Compound  Space group  Theory  Result
Ca1 O5 Ru2 S1  Cm, No. 8  PBEsol  unit cell volume (Z = 2) 240.9 Å³
Ni1 Sc1 Si1  P6̄2m, No. 189  PET-OMat-S (machine-learned potential)  volume of the conventional unit cell (9 atoms) 132.1 Å³
karrooite (MgTi2O5)  Cmcm  BEEF-vdW  volume of the unit cell 376.3 Å³; number of formula units Z 4
Al1 Au1 Se2  C2, No. 5  r2SCAN+rVV10  unit cell volume 387.4 Å³; number of atoms in the cell 16; volume per atom 24.21 Å³
cubic FeV₂O₄  -  rVV10  unit cell volume (Z = 8) 602.6 Å³
ordered Ba₀.₉Sr₀.₁TiO₃  P4, No. 75  r2SCAN  unit cell volume 643.5 Å³; number of atoms in the cell 50
elpasolite K₂NaInF₆  -  r2SCAN  cell volume (Z = 4) 622.8 Å³
Pb5 Sn3  R3m, No. 160  r2SCAN+rVV10  unit cell volume (hexagonal axes) 930.2 Å³; number of formula units Z 3
fluorite-type lead fluoride  -  rev-vdW-DF2  conventional cell volume (Z = 4) 210.7 Å³; volume per atom 17.56 Å³
Cr1 Pt12 Sn3  P4/mmm, No. 123  PBEsol  conventional cell volume (16 atoms) 250.7 Å³
rocksalt zirconium carbide  Fm3̄m, No. 225  PBEsol  unit-cell volume 101.9 Å³; number of formula units Z 4
Au10 In3  P6₃/m, No. 176  r2SCAN  cell volume (Z = 2) 475.0 Å³
Be1 Ca1 S4 Si1  I4̄, No. 82  PBE  cell volume V 297.1 Å³; number of atoms in the cell 14
FeCoNi  P3m1  SevenNet-l3i5 (machine-learned potential)  conventional cell volume 32.67 Å³; number of atoms in the cell 3
Ca1 I3 Na1  R3c, No. 161  r2SCAN  cell volume V (hexagonal axes, Z = 6) 1182 Å³
Cd5 O1 S4  P2₁, No. 4  r2SCAN+rVV10  volume of the unit cell (20 atoms) 457.6 Å³
Ti3Sn5O16  C2  SevenNet-0 (machine-learned potential)  cell volume V (48 atoms) 562.4 Å³
Au3 Si1 Y2  Pmm2, No. 25  MACE-MPA-0 (machine-learned potential)  unit cell volume 128.0 Å³; number of atoms in the cell 6
La1 Zn4  I4/mmm, No. 139  r2SCAN  unit cell volume 189.3 Å³; number of atoms in the cell 10
Cu7 S8 Sn1  F4̄3m, No. 216  r2SCAN  unit cell volume (64 atoms) 1165 Å³
Al3 Pt5  Cmmm, No. 65  r2SCAN  volume of the unit cell 232.8 Å³; number of formula units Z 2
Pt4 Si4 Ti1 Zr2  Immm, No. 71  HISS  unit cell volume (Z = 2) 346.9 Å³; volume per atom 15.77 Å³
Ca3 Ni1 O6 V1  R3̄c, No. 167  MACE-MPA-0 (machine-learned potential)  unit cell volume (hexagonal axes, Z = 6) 800.9 Å³
sodium lanthanum sulfate  P1̄, No. 2  r2SCAN  unit cell volume (Z = 2) 301.2 Å³; volume per atom 12.55 Å³